crystal  space group  observed  method  E_form [eV per atom]
C8H8HoNO9  #2  -  r²SCAN+rVV10  -1.07
Cs2Te  #164  Cs2Te (Pnma): formation enthalpy = -361.42 kJ/mol (solution calorimetry)  HSE06+D3  -1.08
K2SrSnTe4  I-42m  -  r²SCAN  -1.12
Rh3Ti4V  #139  -  r²SCAN  -0.68
CrS  #15  formation enthalpy = -155.65 kJ/mol (monoclinic, 298 K)  rev-vdW-DF2  -0.57
BaMn2O24Sr7Ti6  #38  -  r²SCAN+U  -3.22
I2SeTh2  #166  -  rev-vdW-DF2  -1.27
AlHfMoTi  #99  -  r²SCAN  -0.33